First-principles data

Compound	Symmetry	Functional	Result	experiment
M-YTaO4	C2/c, monoclinic	r²SCAN shifted to the HSE06 gap	static refractive index n(0) 2.03; high-frequency relative permittivity 4.14; refractive index at 589 nm 2.07; zero-frequency electronic birefringence Δn(0) 0.090; refractive-index anisotropy at 589 nm 0.097; Abbe coefficient 43	-
BaMgF6 (barium magnesium fluoride)	C2/m, monoclinic	r²SCAN shifted to the HSE06 gap	static refractive index n(0) 1.68; high-frequency relative permittivity 2.83; refractive index at 589 nm 1.80; zero-frequency electronic birefringence Δn(0) 0.644; refractive-index anisotropy at 589 nm 0.887; direct absorption onset at α = 1 μm⁻¹ 3.16 eV	-
K2VBr5 (potassium vanadium bromide)	C2, monoclinic	r²SCAN+U+rVV10 shifted to the HSE06 gap	static refractive index n(0) 1.72; high-frequency relative permittivity 2.97; refractive index at 589 nm 1.77; zero-frequency electronic birefringence Δn(0) 0.033; refractive-index anisotropy at 589 nm 0.043; Abbe coefficient 20	-
Y2NiF8 (yttrium nickel fluoride)	C2/m, monoclinic	r²SCAN+U shifted to the HSE06 gap	static refractive index n(0) 1.53; high-frequency relative permittivity 2.33; refractive index at 589 nm 1.54; zero-frequency electronic birefringence Δn(0) 0.048; refractive-index anisotropy at 589 nm 0.050; Abbe coefficient 86	-
CsCu(BF4)2	R-3, rhombohedral	r²SCAN shifted to the HSE06 gap	static refractive index n(0) 1.39; high-frequency relative permittivity 1.94; refractive index at 589 nm 1.40; zero-frequency electronic birefringence Δn(0) 0.001; refractive-index anisotropy at 589 nm 0.001; Abbe coefficient 100	-
Na3MgIn3Cl8 (sodium magnesium indium chloride)	R-3m, rhombohedral	r²SCAN+rVV10 shifted to the HSE06 gap	static refractive index n(0) 1.89; high-frequency relative permittivity 3.58; refractive index at 589 nm 1.97; zero-frequency electronic birefringence Δn(0) 0.037; refractive-index anisotropy at 589 nm 0.015; Abbe coefficient 14	-
Ca3MgSi2O8	C2/c	r²SCAN shifted to the HSE06 gap	static refractive index n(0) 1.71; high-frequency relative permittivity 2.93; refractive index at 589 nm 1.73; zero-frequency electronic birefringence Δn(0) 0.018; refractive-index anisotropy at 589 nm 0.018; Abbe coefficient 62	Ca3MgSi2O8 (merwinite, P21/c): refractive index 1.711 (at 589 nm), size of the birefringence 0.01 (at 589 nm)
LaHfF7	P21	r²SCAN shifted to the HSE06 gap	static refractive index n(0) 1.46; high-frequency relative permittivity 2.12; refractive index at 589 nm 1.46; zero-frequency electronic birefringence Δn(0) 0.012; refractive-index anisotropy at 589 nm 0.012; Abbe coefficient 92	-
KAlGe3O8	Cm, monoclinic	r²SCAN shifted to the HSE06 gap	static refractive index n(0) 1.80; high-frequency relative permittivity 3.25; refractive index at 589 nm 1.82; zero-frequency electronic birefringence Δn(0) 0.054; refractive-index anisotropy at 589 nm 0.055; Abbe coefficient 61	-
Rb2LiGeBr5	Cmc21	r²SCAN+rVV10 shifted to the HSE06 gap	static refractive index n(0) 1.91; high-frequency relative permittivity 3.65; refractive index at 589 nm 1.98; zero-frequency electronic birefringence Δn(0) 0.061; refractive-index anisotropy at 589 nm 0.071; Abbe coefficient 17	-
KBC9N3F5	P2_1/c, monoclinic	r²SCAN shifted to the HSE06 gap	static refractive index n(0) 1.59; high-frequency relative permittivity 2.54; refractive index at 589 nm 1.62; zero-frequency electronic birefringence Δn(0) 0.172; refractive-index anisotropy at 589 nm 0.189; Abbe coefficient 32	-
PbMgNiF6 (lead magnesium nickel fluoride)	P-31c, trigonal	r²SCAN+U shifted to the HSE06 gap	static refractive index n(0) 1.57; high-frequency relative permittivity 2.48; refractive index at 589 nm 1.59; zero-frequency electronic birefringence Δn(0) 0.006; refractive-index anisotropy at 589 nm 0.006; Abbe coefficient 50	-
Cd2(AsO4)F	C2/c, monoclinic	r²SCAN shifted to the HSE06 gap	static refractive index n(0) 1.76; high-frequency relative permittivity 3.08; refractive index at 589 nm 1.78; zero-frequency electronic birefringence Δn(0) 0.020; refractive-index anisotropy at 589 nm 0.022; Abbe coefficient 39	-
C16H10ClCuN5O	P-1, triclinic	r²SCAN+rVV10 shifted to the HSE06 gap	static refractive index n(0) 2.02; high-frequency relative permittivity 4.10; refractive index at 589 nm 2.20; zero-frequency electronic birefringence Δn(0) 0.669; refractive-index anisotropy at 589 nm 0.927; direct absorption onset at α = 1 μm⁻¹ 2.56 eV	-
Na5AuP2 (sodium gold phosphide)	P6_3/mmc, hexagonal	r²SCAN shifted to the HSE06 gap	static refractive index n(0) 2.58; high-frequency relative permittivity 6.64; refractive index at 589 nm 3.28; zero-frequency electronic birefringence Δn(0) 0.752; refractive-index anisotropy at 589 nm 1.646; direct absorption onset at α = 1 μm⁻¹ 1.74 eV	-
CaB2S3O13	P21/m	r²SCAN shifted to the HSE06 gap	static refractive index n(0) 1.61; high-frequency relative permittivity 2.60; refractive index at 589 nm 1.62; zero-frequency electronic birefringence Δn(0) 0.010; refractive-index anisotropy at 589 nm 0.010; Abbe coefficient 89	-